compound  functional  ideal work of separation (W_sep) [J m⁻²]  shortest interfacial contact distance [Å]  ΔΦ (YAg relative to CoPt) [eV]
CsCl-type YAg(100) grown on tetragonal CoPt(100), coincidence cell 4  r²SCAN+rVV10  4.94  2.72  -1.43